DFT results

Zn2CdPb (F-43m) / PBE+D3(BJ) / cell volume: 341.7 Å³ / number of atoms in the cell: 16 / volume per atom: 21.35 Å³
Mg7FeO8 (P4/mmm) / r2SCAN / unit cell volume (16 atoms): 149.3 Å³
Sc6Ni2Pt (Immm) / r2SCAN / unit-cell volume: 685.4 Å³ / number of atoms in the cell: 36 / volume per atom: 19.04 Å³
C20H18Cr (P2_1/c) / r²SCAN+rVV10 / unit cell volume: 747.2 Å³ / number of formula units Z: 2
LaBiTiAlO6 (R3) / r2SCAN / unit cell volume (hexagonal axes, Z = 3): 351.4 Å³
YNiGe (P4/nmm) / PBEsol / volume of the conventional unit cell (6 atoms): 107.4 Å³
YZrSn (P4/nmm) / HSE06 / conventional cell volume (6 atoms): 157.2 Å³
NbZr2TiN4 (Pmm2) / GAM / volume of the unit cell (8 atoms): 89.82 Å³ / volume per atom: 11.23 Å³
WAs (I4_1md) / LDA / cell volume V: 126.6 Å³ / number of formula units Z: 4
ordered Ga0.5Al0.5Sb (R3m) / PBEsol / cell volume V (hexagonal axes): 346.1 Å³ / number of atoms in the cell: 12
Sn2Si3Ge5 (R3m) / GFN1-xTB (tight binding) / unit cell volume (hexagonal axes): 747.0 Å³ / number of formula units Z: 3
cubic SrF2 / optB88-vdW / unit cell volume (12 atoms): 196.7 Å³
ScY2AlO6 (R3) / PBE / unit cell volume (hexagonal axes, 30 atoms): 370.6 Å³
AgPO3 (C2/m) / optB88-vdW / unit cell volume (20 atoms): 223.7 Å³
CrMn3Ga2C2 (P3m1) / r2SCAN / unit cell volume: 91.52 Å³ / number of formula units Z: 1
KCu4Sb2 (R-3m) / PBEsol / conventional cell volume (hexagonal axes): 423.4 Å³ / number of atoms in the cell: 21
In2ZrC (P6_3/mmc) / BEEF-vdW / unit cell volume: 154.1 Å³ / number of formula units Z: 2
Ni2Si (P-62m) / r2SCAN / volume of the conventional unit cell: 96.48 Å³ / number of atoms in the cell: 9
Zr2VRu3Si3 (Amm2) / PBE / unit cell volume: 274.6 Å³ / number of formula units Z: 2
Cd5SSe2Te2 (Cm) / PET-OMat-S (machine-learned potential) / cell volume: 629.9 Å³ / number of formula units Z: 2
Mg2LaYNi4Ga4 (C2/m) / PBEsol / volume of the conventional unit cell (24 atoms): 406.5 Å³
ScMnGe (P-62m) / HISS / volume of the unit cell (Z = 3): 164.4 Å³ / volume per atom: 18.27 Å³
rock salt HgPo / r²SCAN+rVV10 / unit cell volume: 238.5 Å³ / number of atoms in the cell: 8 / volume per atom: 29.81 Å³
ZnTe (F-43m) / r2SCAN / unit cell volume (8 atoms): 228.4 Å³
orthorhombic LiBH4 / r2SCAN / volume of the unit cell: 205.7 Å³ / number of atoms in the cell: 24 / volume per atom: 8.570 Å³
Li2CdPb (F-43m) / r2SCAN / unit cell volume (Z = 4): 330.9 Å³
BaCu4As2 (R-3m) / r²SCAN+rVV10 / unit-cell volume (hexagonal axes, Z = 3): 369.6 Å³
Sc3PBi2 (P-3m1) / SevenNet-0 (machine-learned potential) / volume of the conventional unit cell: 145.5 Å³ / number of atoms in the cell: 6 / volume per atom: 24.25 Å³
ScIrRhGa (F-43m) / BEEF-vdW / unit cell volume: 246.3 Å³ / number of formula units Z: 4 / volume per atom: 15.39 Å³
TaSi (I4_1md) / PBEsol / cell volume V: 133.2 Å³ / number of formula units Z: 4
SrHN (Cmcm) / r2SCAN / volume of the conventional unit cell: 179.9 Å³ / number of formula units Z: 4
K2B4O7 (P-1) / r2SCAN / cell volume V (52 atoms): 619.3 Å³ / volume per atom: 11.91 Å³